DFT results

| compound | symmetry | method | result |
|---|---|---|---|
| HfTiSi4 | F222 | DFT-PBE | unit cell volume (24 atoms) 366.3 Å³ |
| monoclinic In<sub>2</sub>TiS<sub>5</sub> (indium titanium sulfide) | C2/m, #12 | r²SCAN+rVV10 | unit-cell volume (32 atoms) 703.4 Å³ |
| hexagonal La<sub>2</sub>NiPdAs<sub>2</sub> (lanthanum nickel palladium arsenide) | P-6m2, #187 | DFT-r2SCAN | unit cell volume (Z = 1) 129.5 Å³; volume per atom 21.58 Å³ |
| tetragonal TaNbCN | P4/mmm, #123 | DFT (LDA) | cell volume (Z = 1) 42.35 Å³ |
| KSrTiOsO6 | F-43m, cubic | r²SCAN+rVV10 | volume of the conventional unit cell (40 atoms) 474.0 Å³; volume per atom 11.85 Å³ |
| rhombohedral CuI (copper iodide) | R3m, #160 | optB88-vdW | cell volume (hexagonal axes, 24 atoms) 669.9 Å³; volume per atom 27.91 Å³ |
| SrRuRhAs2 | I-4m2 | PET-MAD-S 1.6 (machine-learned potential) | unit cell volume 201.1 Å³; number of formula units Z 2; volume per atom 20.11 Å³ |
| trigonal LiMgAlO<sub>3</sub> (lithium magnesium aluminum oxide) | P3<sub>1</sub>12, #151 | DFT-r2SCAN | unit-cell volume 149.0 Å³; number of atoms in the cell 18 |
| monoclinic SnGe<sub>2</sub>Si<sub>5</sub> | Pm, #6 | GFN1-xTB (tight binding) | unit cell volume 188.9 Å³; number of formula units Z 1 |
| orthorhombic NbWMo intermetallic | Fmm2, #42 | PET-OMat-S (machine-learned potential) | volume of the conventional unit cell 199.9 Å³; number of formula units Z 4; volume per atom 16.66 Å³ |
| K2CaMgSb2 | Ibam | DFT-PBE | volume of the conventional unit cell (Z = 4) 865.2 Å³ |
| tetragonal VMoS<sub>5</sub> (vanadium molybdenum sulfide) | I4mm, #107 | DFT-PBE | unit-cell volume (14 atoms) 426.3 Å³ |
| Ta2CN | P-6m2 | DFT-r2SCAN | cell volume V 44.36 Å³; number of atoms in the cell 4 |
| In4SbAs3 | P-43m | DFT-PBE | volume of the unit cell (8 atoms) 250.3 Å³ |
| trigonal In<sub>3</sub>AlAs<sub>4</sub> (indium aluminum arsenide) | P3m1, #156 | DFT (LDA) | cell volume 209.3 Å³; number of atoms in the cell 8 |
| trigonal Mo<sub>3</sub>SnS<sub>6</sub>Se<sub>2</sub> | P3m1, #156 | r²SCAN+D3(BJ) | volume of the conventional unit cell 235.2 Å³; number of atoms in the cell 12 |
| tetragonal TiCo<sub>3</sub>Al<sub>2</sub> intermetallic | P4/mmm, #123 | PET-OMat-S (machine-learned potential) | volume of the conventional unit cell 73.13 Å³; number of formula units Z 1 |
| monoclinic Rb<sub>3</sub>RhClF<sub>5</sub> | Cm, #8 | DFT-PBEsol | unit-cell volume 474.7 Å³; number of atoms in the cell 20; volume per atom 23.73 Å³ |
| monoclinic TaNb<sub>2</sub>Mo<sub>3</sub> intermetallic | P2/m, #10 | PET-MAD-S 1.6 (machine-learned potential) | volume of the conventional unit cell (Z = 1) 100.8 Å³ |
| cubic Sc<sub>2</sub>Ni<sub>6</sub>B (scandium nickel boride) | Fm-3m, #225 | HSE12s | unit-cell volume 421.4 Å³; number of formula units Z 4; volume per atom 11.71 Å³ |
| cubic Ir<sub>3</sub>Ge (iridium germanide) | Pm-3m, #221 | SevenNet-l3i5 (machine-learned potential) | unit cell volume 58.58 Å³; number of atoms in the cell 4 |
| tetragonal Au<sub>2</sub>AlAsSe<sub>4</sub> | I-4, #82 | DFT-HSE06 | unit cell volume 413.1 Å³; number of formula units Z 2 |
| cubic HfNi<sub>4</sub>Pt intermetallic | F-43m, #216 | DFT-r2SCAN | unit cell volume (Z = 4) 301.7 Å³; volume per atom 12.57 Å³ |
| AgCuPbSiTe4 | I-4 | DFT-HSE06 | volume of the unit cell (Z = 2) 510.7 Å³ |
| cubic RbBr (rubidium bromide) | Pm-3m, #221 | DFT (LDA) | volume of the unit cell (2 atoms) 62.31 Å³ |
| tetragonal K<sub>2</sub>CdZrO<sub>4</sub> (potassium cadmium zirconium oxide) | I-4, #82 | r²SCAN+D3(BJ)-ATM | volume of the unit cell 291.1 Å³; number of formula units Z 2 |
| tetragonal Lu<sub>2</sub>Hf<sub>2</sub>ZrC<sub>2</sub>N<sub>3</sub> | I4/mmm, #139 | DFT-r2SCAN | cell volume V (20 atoms) 253.6 Å³; volume per atom 12.68 Å³ |
| triclinic FeThI<sub>5</sub>Br | P-1, #2 | r²SCAN+U+rVV10 | cell volume V 673.3 Å³; number of formula units Z 2 |
| monoclinic Sr<sub>2</sub>LaGa<sub>11</sub>O<sub>20</sub> (strontium lanthanum gallium oxide) | Cm, #8 | DFT-r2SCAN | conventional cell volume (68 atoms) 862.9 Å³ |
| rhombohedral MgCdSTe | R3m, #160 | DFT-HSE06 | unit-cell volume (hexagonal axes) 345.9 Å³; number of formula units Z 3; volume per atom 28.82 Å³ |
| cubic Zn<sub>3</sub>CuSe<sub>4</sub> (zinc copper selenide) | P-43m, #215 | DFT (LDA) | cell volume V (Z = 1) 166.8 Å³; volume per atom 20.85 Å³ |
| tetragonal Fe<sub>2</sub>CoNi intermetallic | P4/mmm, #123 | EAM (force field) | unit cell volume 45.46 Å³; number of atoms in the cell 4 |